Simulation summary

At the DFT (r2SCAN) level, orthorhombic GaZrSi (#63) shows a formation energy of -0.62 eV/atom.
At the DFT (r2SCAN) level, Ba2GaSn2 (C2/m) shows a formation energy of -0.69 eV/atom.
According to DFT (r2SCAN), orthorhombic CuNi₁₄Mg (#38) has a formation energy of 0.03 eV/atom.
According to r2SCAN+rVV10, monoclinic Bi₂Te₃ (#12) has a formation energy of -0.24 eV/atom. In the lab, Bi2Te3 (rhombohedral, R-3m) shows a formation enthalpy of -18.7 kcal/mol (298 K).